DFT results

crystal, space group, functional, atomic volume [Å^3/atom]
Ni16CuSn3GePTeSe, "I4mm, no. 107", r2SCAN, 13.0